DFT results

Cu2ZnSiSe2Te2 (space group Fmm2)
functional: LDA+U
unit-cell volume: 724.1 Å³
number of formula units Z: 4
volume per atom: 22.63 Å³

Ag2ZnSiS2Te2 (space group C2)
functional: hybrid DFT (HSE06)
unit-cell volume: 403.0 Å³
number of formula units Z: 2

alpha-quartz-type gallium arsenate
functional: DFT-LDA
unit-cell volume: 234.5 Å³
number of formula units Z: 3
volume per atom: 13.03 Å³

Ti3S5Se (space group P3m1)
functional: PBE+D3(BJ)
unit-cell volume: 165.7 Å³
number of atoms in the cell: 9
volume per atom: 18.41 Å³

NaLi3Au4Br8 (space group R-3m)
functional: vdW-DF2
unit-cell volume (hexagonal axes): 1461 Å³
number of formula units Z: 3
volume per atom: 30.44 Å³

LiAlGe (space group F-43m)
functional: DFT (PBEsol)
unit-cell volume (Z = 4): 211.3 Å³

Nd2Rh4Sn3 (space group Cmce)
functional: DFT (r2SCAN)
unit-cell volume: 726.1 Å³
number of atoms in the cell: 36

InGa4As2Sb3 (space group R3m)
functional: PET-MAD-S 1.6 (machine-learned potential)
unit-cell volume (hexagonal axes): 827.6 Å³
number of atoms in the cell: 30

Mo3IrPtAl3 (space group P3)
functional: hybrid DFT (HSE06)
unit-cell volume: 359.6 Å³
number of formula units Z: 3
volume per atom: 14.98 Å³

Hf2IrCo3 (space group R-3m)
functional: PET-OMat-S (machine-learned potential)
unit-cell volume (hexagonal axes): 258.8 Å³
number of atoms in the cell: 18
volume per atom: 14.38 Å³

Sc2InAlN4 (space group Cmmm)
functional: DFT (r2SCAN)
unit-cell volume: 175.1 Å³
number of atoms in the cell: 16
volume per atom: 10.94 Å³

TcP2O7 (space group P21)
functional: DFT (r2SCAN)
unit-cell volume (Z = 2): 263.8 Å³
volume per atom: 13.19 Å³

Mo3Ru (space group P2/m)
functional: PET-OMat-S (machine-learned potential)
unit-cell volume: 61.30 Å³
number of atoms in the cell: 4

In5N2P2Sb (space group I-4m2)
functional: PET-OMat-S (machine-learned potential)
unit-cell volume: 469.0 Å³
number of formula units Z: 2

TaRh2Al (space group P4/mmm)
functional: hybrid DFT (HSE06)
unit-cell volume: 57.15 Å³
number of atoms in the cell: 4

delta-vanadyl phosphate
functional: vdW-DF3-opt1
unit-cell volume: 695.1 Å³
number of formula units Z: 8